CsSbS2 (space group R-3m) by vdW-DF-C09 => unit cell volume (hexagonal axes) 346.2 Å³, number of formula units Z 3
Sr2BaO3 (space group Immm) by DFT (r2SCAN) => unit cell volume 222.5 Å³, number of atoms in the cell 12, volume per atom 18.54 Å³
Co10RhRu5 (space group C222) by DFT-PBEsol => unit cell volume 363.0 Å³, number of formula units Z 2
Sn (space group Imma) by DFT-PBE => volume of the unit cell 113.5 Å³, number of atoms in the cell 4
high-pressure orthorhombic FeP4 by LDA+U => volume of the conventional unit cell 271.0 Å³, number of formula units Z 4
Ni6CoMn (space group P4/mmm) by DFT-PBEsol => unit cell volume (Z = 1) 85.07 Å³
VNb2C2 (space group C2/m) by DFT (r2SCAN) => conventional cell volume (20 atoms) 244.2 Å³
EuOH (space group R-3m) by optPBE-vdW => volume of the conventional unit cell (hexagonal axes) 250.2 Å³, number of formula units Z 6